Computed values

crystal  symmetry  system  functional  result
orthorhombic SiSe₂  -  -  r2SCAN+rVV10  average QTAIM charge of Si 2.25 e; average QTAIM charge of Se -1.12 e
BaAlSnH  P3m1  -  HSE06 hybrid DFT  formation enthalpy -0.58 eV per atom
rhombohedral Lu₂C₃N₆  R32  (101̄0) in-plane biaxial strain of +1.5%  HISS  calculated energy gap 5.39 eV
rhombohedral Sc₂SnN  R3̄m  -  r2SCAN meta-GGA  minimum scandium–nitrogen bond distance d_min 2.24 Å; minimum scandium–tin bond distance d_min 3.08 Å
Zn3Mn3O8  C2/m  -  r2SCAN+U shifted to the HSE06 gap  long-wavelength index of refraction 2.29; ε_inf 5.26; 589 nm refractive index 2.48; Δn (long-wavelength limit) 0.097; birefringence at 589 nm 0.084; threshold energy for direct absorption of 1 per micrometer 1.89 eV
LuAgSn  P-62m  Au substituting for Ag, 11.1% Au  r2SCAN+SOC  electronic DOS in a window of about ±0.4 eV centered on the Fermi energy 0.159 states/eV per atom
monoclinic Ir₂Ga  P2/m  -  r2SCAN meta-GGA  reflectivity (450 nm) 55 %; reflectivity (550 nm) 59 %; reflectivity (633 nm) 61 %; reflectivity (650 nm) 62 %
TaCo2Rh  P4/mmm  -  r2SCAN meta-GGA  volume per atom 12.9 Å³ per atom